Computed values

CaBeO<sub>2</sub> (I-42d) by DFT-r2SCAN => total magnetic moment 0.00 μB per formula unit
LiV<sub>3</sub>Zn<sub>2</sub>O<sub>8</sub> (C2/m) by DFT-r2SCAN (remark: other calculations of this phase find no net moment) => net moment per formula unit 4.00 μB
Li3BiHS4 (P-6m2) by r²SCAN+rVV10 => total spin moment 0.00 μB per formula unit
rock-salt TiN (Fm-3m) by DFT-r2SCAN => magnetic moment 0.00 μB/formula unit